| crystal | symmetry | method | g(EF) [per eV per atom] |
|---|---|---|---|
| monoclinic IrRh5V6 | C2/m | DFT (r2SCAN) | 0.51 |